DFT results

Calculations on C14 Co₂Ta with PET-OMat-S (machine-learned potential) yield a cell volume (12 atoms) of 151.7 Å³. With r2SCAN meta-GGA, we obtain for lithium niobate-type TiMgO₃ a unit cell volume (hexagonal axes) of 305.7 Å³ and a number of atoms in the cell of 30. Calculations on monoclinic HfRbAsS (P2₁/c) with r2SCAN meta-GGA yield a unit cell volume of 411.0 Å³ and a number of formula units Z of 4. Calculations on Sr3Hg2P4 (C2/m) with vdW-DF3-opt2 yield a unit-cell volume of 439.3 Å³ and a number of formula units Z of 2. Calculations on rhombohedral Ga₄C₃ (R-3m) with r2SCAN meta-GGA yield a cell volume (hexagonal axes, 21 atoms) of 258.8 Å³ and a volume per atom of 12.33 Å³. With r²SCAN+rVV10, we obtain for monoclinic Bi₂TmTl₃Se₆ (C2/m) a cell volume of 694.8 Å³ and a number of atoms in the cell of 24. Calculations on rhombohedral CuYSTe (R-3m) with BEEF-vdW yield a cell volume V (hexagonal axes) of 584.8 Å³, a number of atoms in the cell of 24 and a volume per atom of 24.37 Å³. Calculations on CaSbO2I (Cmcm) with r²SCANh yield a volume of the unit cell of 409.8 Å³ and a number of formula units Z of 4.